Computed values

[DFT (LDA)] Al₃AuNi₄ [#123]: unit cell volume = 95.01 Å³, number of atoms in the cell = 8
[r2SCAN+rVV10] Nb₃Se₅Cl₇ [#11]: unit cell volume (Z = 2) = 747.0 Å³
[r2SCAN+rVV10] Ca2V2O7 [P-1] (remark: doubtful: the cell isn't fully relaxed): unit cell volume (22 atoms) = 285.1 Å³
[r2SCAN+D4] AcOI [P4/nmm]: unit cell volume = 166.7 Å³, number of atoms in the cell = 6, volume per atom = 27.79 Å³